Calculated properties

Formula & Space group & Case & Theory & Result \\
\hline
Zn2Cu3Ca2 & C2/m & - & r2SCAN meta-GGA & colour CIELAB (L*) 84; colour CIELAB (a*) 1; colour CIELAB (b*) 14; colour CIELAB (C*) 14 \\
In3Rh2Zr2 & C2/m & - & r2SCAN meta-GGA & elastic constant (C44) 63.5 GPa; elastic constant (C55) 54.0 GPa; elastic constant (C66) 54.8 GPa; elastic constant (C15) 1.0 GPa; elastic constant (C25) -11.2 GPa; elastic constant (C35) 17.6 GPa \\
Ba3TiS5 & I4/mcm & neutral Ti vacancy, Ti-rich & r2SCAN+rVV10 & change of net moment 0.0 μB \\
L12 AgCu3 & Pm-3m & - & r2SCAN meta-GGA & energy of formation 0.10 eV/atom \\
rock-salt CaTe & Fm-3m & electrons & HSE06 + spin-orbit coupling & Seebeck coefficient at 300 K (doping 1e+18 per cm³) -477 μV/K; Seebeck coefficient at 300 K (doping 1e+19 per cm³) -282 μV/K; Seebeck coefficient at 300 K (doping 1e+20 per cm³) -112 μV/K; Seebeck coefficient at 300 K (doping 1e+21 per cm³) -28 μV/K \\
Cu2Mg4Y & P42/mnm & - & r2SCAN meta-GGA & volume 20.2 Å³/atom \\
BaSeO3 & P21/m & - & r2SCAN meta-GGA & rms displacement at 298 K (O, a) 0.115 Å; rms displacement at 298 K (O, b) 0.123 Å; rms displacement at 298 K (O, c) 0.134 Å \\
hexagonal osmium monoboride & - & - & HSE06 hybrid DFT & calculated band gap 0.00 eV \\
GaMnZrC & P-6m2 & - & PBEsol+DMFT & largest lasting moment of a d shell in the paramagnet 0.968 μB; largest instantaneous moment of a d shell 2.135 μB; mass enhancement of the quasiparticles 1.911 \\
hexagonal ZnO(11-20) on top of α-SnWO4(010) & - & - & r2SCAN+rVV10 with HSE06 band edges & valence offset (film less substrate) -0.905 eV; conduction offset (film less substrate) -0.162 eV \\
Zn3TaTi2 & P4/mmm & - & r2SCAN meta-GGA & electrons per atom (filled shells, Ti 3d) 3.2; band centre from the Fermi level (filled shells, Ti 3d) -1.49 eV; electrons per atom (filled shells, Ta 5d) 4.5; band centre from the Fermi level (filled shells, Ta 5d) -2.10 eV; electrons per atom (filled shells, Zn 3d) 9.9; band centre from the Fermi level (filled shells, Zn 3d) -7.29 eV \\
InSbS3 & C2/m & - & r2SCAN+rVV10 & mean Bader charge (In) 1.37 e; mean Bader charge (Sb) 1.25 e; mean Bader charge (S) -0.87 e \\
VCaBr4 & C2/m & - & r2SCAN+U+rVV10 & mean Bader charge (Ca) 1.54 e; mean Bader charge (V) 1.35 e; mean Bader charge (Br) -0.72 e \\
Eu2SmLiO4 & Pnma & at 600 K & r2SCAN meta-GGA & frequency below which heat is carried (50%) 49 cm-1; frequency below which heat is carried (90%) 149 cm-1 \\
AlZnPd & I4mm & - & r2SCAN meta-GGA & resistivity times mean free path along worst axis 14.2 ×10⁻¹⁶ Ω m² \\
BeZn4Se2Te3 & Cm & - & vdW-DF3-opt1 & volume 24.6 Å³/atom \\
In3TaTi4 & I4/mmm & - & r2SCAN meta-GGA & electrons per atom (filled shells, Ti 3d) 2.9; band centre from the Fermi level (filled shells, Ti 3d) -1.33 eV; electrons per atom (filled shells, Ta 5d) 4.2; band centre from the Fermi level (filled shells, Ta 5d) -1.38 eV; electrons per atom (filled shells, In 5s) 1.1; band centre from the Fermi level (filled shells, In 5s) -6.31 eV \\
PtCu4Co2Mn & Fmm2 & on the lattice of MnCo2Ni4Pt & r2SCAN meta-GGA & net moment 0.98 μB/atom \\
Pd2CuO5 & C2/c & - & r2SCAN meta-GGA & calculated band gap 0.39 eV \\
MgSr2S3 & Pnma & - & r2SCAN shifted to the HSE06 gap & refractive index at long wavelengths 2.10; electronic permittivity 4.39; refractive index at 589 nm 2.17; birefringence at long wavelengths 0.012; birefringence at 589 nm 0.016; Abbe number 21 \\
Co5Ga & C2/m & - & r2SCAN meta-GGA & elastic constant (C44) 66.2 GPa; elastic constant (C55) 71.4 GPa; elastic constant (C66) 92.2 GPa; elastic constant (C15) 52.0 GPa; elastic constant (C25) -49.6 GPa; elastic constant (C35) 1.1 GPa \\
CdAs4 & P21/c & start: HSE06 & G₀W₀@HSE06 & least direct gap by G0W0 from HSE06 0.64 eV; excess of the least direct gap over the band gap by G0W0 from HSE06 0.24 eV \\
Sb4Se3 & R-3m & - & HSE06 + spin-orbit coupling & undoped Seebeck coefficient (a, 300 K) 37 μV/K; undoped Seebeck coefficient (a, 600 K) 21 μV/K; undoped Seebeck coefficient (c, 300 K) 114 μV/K; undoped Seebeck coefficient (c, 600 K) 55 μV/K \\
C13H10CrO5S & P-1 & - & HSE06 hybrid DFT & calculated band gap 2.69 eV \\
Mo3WSe2S6 & P-6m2 & at 600 K & r2SCAN+rVV10 & frequency below which heat is carried (50%) 105 cm-1; frequency below which heat is carried (90%) 156 cm-1 \\
GdCu2O4 & C2/c & (110) surface, ending in half a plane of Cu over GdO & r2SCAN meta-GGA & moment within spheres of topmost atoms (Gd) 6.76 μB; moment within spheres of topmost atoms (Cu) 0.28 μB \\
Rh4SrAs12 & Im-3 & - & r2SCAN meta-GGA & unscreened plasma energy of free electrons 2.13 eV; lowest plasmon 18.32 eV; sunlight absorbed by an opaque piece 55 %; daylight through a 10 nm film 21 %; mean interband ε2 from 800 to 2500 nm 13 \\
A15 RhNb3 & - & - & r2SCAN meta-GGA & superconducting temperature at other mu star (0.10) 1.1 K; superconducting temperature at other mu star (0.16) 0.20 K \\
InPt5P & P4/mmm & neutral In monovacancy (V_In), In-rich & r2SCAN meta-GGA & unrelaxed formation energy 2.71 eV; change of net moment 0.0 μB \\
AlNaAs2O7 & P21/c & - & r2SCAN meta-GGA & mean Bader basin volume (Na) 8.5 Å³; mean Bader basin volume (Al) 3.2 Å³; mean Bader basin volume (As) 7.3 Å³; mean Bader basin volume (O) 14.6 Å³ \\
CuBa2Si2O7 & P-421m & (001)-oriented surface, terminated by 2 Ba, with 2 O beneath & r2SCAN meta-GGA & outer atoms move out from slab middle (Ba) -0.41 Å \\
GaMg2SbN4 & Pmn21 & conduction-band electrons & HSE06 + spin-orbit coupling & Seebeck coefficient at 300 K (doping 1e+18 per cm³) -298 μV/K; Seebeck coefficient at 300 K (doping 1e+19 per cm³) -123 μV/K; Seebeck coefficient at 300 K (doping 1e+20 per cm³) -32 μV/K \\